crystal & symmetry & case & theory & remark & result \\
\hline
α-Na2CO3 & - & - & r²SCAN & - & computed minimum direct band gap 3.984 eV \\
Zr2Al3 & Fdd2 & (010) slab, half a layer of Al termination above Zr & r²SCAN & - & electron work function 3.84 eV \\
ordered Ti0.5Zr0.5S2 & C2/c & - & HSE06+D3 & - & median energy of optical transitions 4.613 eV \\
Y3IrO7 & Cmcm & - & r2SCAN and HSE06 & - & high-frequency dielectric constant 5.03; refr. index 2.24; birefringence Δn 0.041; sub-bandgap reflectance 0.147; electronic polarizability 19.5 Å³ per formula unit; highest polar longitudinal optical phonon frequency 730 cm⁻¹ \\
Be4VO5 & P3m1 & (01-12) slab & r2SCAN+U & may be polar & surface energy 1.68 J/m² \\
Sr2ZnRhO6 & R-3 & - & r²SCAN & - & magnitude of e²qQ/h at the O site 5.96 MHz; highest nuclear quadrupole resonance frequency of oxygen 1.79 MHz \\
ordered Sn0.75Ge0.25S & Pm & - & r2SCAN+rVV10 and r2SCAN & - & stiffness matrix element C11 37.7 GPa; stiffness matrix element C12 34.8 GPa; stiffness matrix element C13 17.3 GPa; stiffness matrix element C22 87.1 GPa; stiffness matrix element C23 16.6 GPa; stiffness matrix element C33 51.7 GPa \\
Zr5Pb3As & P6_3/mcm & - & r²SCAN & - & g(E_F) 0.44 per eV per atom \\
Zn2AuBO4 & I-42m & - & HSE & - & volume 10.6 Å³/atom \\
VRu3 & C2/m & - & r²SCAN & - & ρ_calc 10.87 g cm⁻³; cohesive energy per atom 5.94 eV/atom; DOS(E_F) 1.061 per eV per atom \\
P-4m2 AlInAs2(001) [zincblende (100)] on top of I-4 InPS4(100) & - & - & r2SCAN+rVV10 & - & work of separation W_sep 0.333 J/m²; shortest nearest-neighbour distance across the interface 2.55 angstrom; potential step due to the interface dipole -0.454 eV \\
SrVTeO6 & P-31c & - & r²SCAN & - & Sr-site V_zz -2.68 ×10²¹ V/m²; Sr-site field-gradient asymmetry parameter 0.09; magnitude of e²qQ/h at the Sr site 19.8 MHz; highest nuclear quadrupole resonance frequency of strontium 3.29 MHz; V-site V_zz -9.87 ×10²¹ V/m²; V-site field-gradient asymmetry parameter 0.19 \\
Cr2Rh & Fd-3m & - & r²SCAN & - & formation energy from the elements 0.15 eV/atom \\
BeCd2Te3 & P3m1 & under biaxial strain of +2.4% in the (0001) plane & PBEsol+D3(BJ) & - & volume 29.6 Å³/atom \\
CuAsO4 & I4_1md & - & r²SCAN & - & ⟨μ_spin(Cu)⟩ including induced moments 2 μ_B \\
LiBiO2 & P6_3/mmc & - & rSCAN & - & computed bandgap 0.77 eV \\